Within r2SCAN+D4, LiBiSeBr2 in Cmc21 is found to have a conventional cell volume (Z = 4) of 520.4 Å³ and a volume per atom of 26.02 Å³.

Ti8Co5Ir3 in I4/mmm, #139 was studied in DFT-PBEsol, where its unit cell volume equals 434.8 Å³ and its number of formula units Z equals 2.

Cu2SeO6 in P-1, #2 was studied in r2SCAN+rVV10, where its unit cell volume (Z = 4) equals 449.3 Å³.

Mg3HgS4 in P-43m, #215 was studied in r2SCAN+rVV10, where its volume of the conventional unit cell equals 185.7 Å³ and its number of atoms in the cell equals 8.

Li2Ba4Cd3As6 in Cmcm was studied in r2SCAN+rVV10, where its unit cell volume (Z = 4) equals 1601 Å³.

Within vdW-DF3-opt2, goslarite (ZnSO4·7H2O) is found to have a volume of the conventional unit cell of 942.8 Å³ and a number of atoms in the cell of 108.

Within MACE-MPA-0 (machine-learned potential), layered perovskite Sr2MoO4 in I4/mmm is found to have a cell volume V (14 atoms) of 207.0 Å³.

OsBr2Cl8 in C2/m, #12 was studied in r2SCAN+rVV10, where its unit cell volume equals 608.3 Å³ and its number of formula units Z equals 2.

Within PBE0, SrBeO2 in R-3c, #167 is found to have a cell volume V (hexagonal axes) of 942.5 Å³ and a number of atoms in the cell of 72.

Within PET-MAD-S 1.6 (machine-learned potential), O3-lithium cobaltate is found to have a volume of the conventional unit cell (hexagonal axes) of 95.97 Å³ and a number of atoms in the cell of 12.

Mn2Be17 in R-3m, #166 was studied in DFT-r2SCAN, where its cell volume (hexagonal axes, 57 atoms) equals 482.2 Å³.

Li2TaNbO6 in C2, #5 was studied in MACE-MPA-0 (machine-learned potential), where its unit cell volume equals 252.9 Å³, its number of atoms in the cell equals 20 and its volume per atom equals 12.64 Å³.

FeSb4O12 in P1, #1 was studied in r2SCAN+U, where its conventional cell volume equals 205.9 Å³, its number of formula units Z equals 1 and its volume per atom equals 12.11 Å³.

HfW2NbSi4 in Pm, #6 was studied in MACE-MPA-0 (machine-learned potential), where its unit cell volume equals 121.9 Å³ and its number of atoms in the cell equals 8.

tetragonal potassium hyperoxide in I4/mmm, #139 was studied in DFT-HSE06, where its volume of the conventional unit cell equals 106.6 Å³ and its number of formula units Z equals 2.

Within DFT-r2SCAN, Y3Ni2AuAl3 in P-62m, #189 is found to have a cell volume (9 atoms) of 171.3 Å³ and a volume per atom of 19.04 Å³.

Within BEEF-vdW, RhSn2 in I4/mcm is found to have a unit cell volume of 247.7 Å³, a number of atoms in the cell of 12 and a volume per atom of 20.64 Å³.

Within DFT-PBE, TiAgAl2 in Fm-3m, #225 is found to have a cell volume V (16 atoms) of 263.3 Å³.

Within rev-vdW-DF2, InAlSe3 in Cmc2_1, #36 is found to have a unit-cell volume of 519.9 Å³ and a number of formula units Z of 4.

CdGa4Sb4S in Cm, #8 was studied in PET-OMAD-S (machine-learned potential), where its volume of the conventional unit cell equals 555.7 Å³ and its number of atoms in the cell equals 20.

Within DFT-HSE06, TaW2Re in Fm-3m, #225 is found to have a cell volume V of 254.4 Å³ and a number of formula units Z of 4.

Within DFT-r2SCAN, CsPbI3 (caesium lead iodide) in I4/mcm, #140 is found to have a conventional cell volume (20 atoms) of 988.5 Å³.

Li2Mn2GaTe5 in C2, #5 was studied in DFT-r2SCAN, where its volume of the conventional unit cell equals 611.2 Å³ and its number of atoms in the cell equals 20.

Within DFT-PBE, Zr3Ti3CrN7 in Cm is found to have a conventional cell volume of 300.3 Å³ and a number of formula units Z of 2.